First-principles data

Be2B3C2N7 (P1) by rev-vdW-DF2 -> volume of the unit cell (14 atoms) 125.9 Å³